DFT results

r2SCAN run on HfTaCP (Pm) finished: volume of the conventional unit cell = 226.9 Å³, number of atoms in the cell = 16
PET-OMAD-S (machine-learned potential) run on In3Al2GaP6 (C2/m) finished: unit cell volume = 435.8 Å³, number of formula units Z = 2
r2SCAN run on La5Mg4Zn (P4/mmm) finished: unit cell volume = 304.8 Å³, number of formula units Z = 1
HSE06 run on CaTiGeO5 (C2/c) finished: unit cell volume = 388.6 Å³, number of formula units Z = 4
r2SCAN run on CuBe2GaSe4 (I-42m) finished: cell volume (16 atoms) = 310.6 Å³
r2SCAN run on NdPdSn (P-62m) finished: volume of the conventional unit cell = 207.5 Å³, number of formula units Z = 3
SevenNet-l3i5 (machine-learned potential) run on GdMn2Si2 (I4/mmm) finished: volume of the conventional unit cell (Z = 2) = 159.0 Å³
r2SCAN run on SnC (R3m) finished: conventional cell volume (hexagonal axes, Z = 24) = 772.8 Å³, volume per atom = 16.10 Å³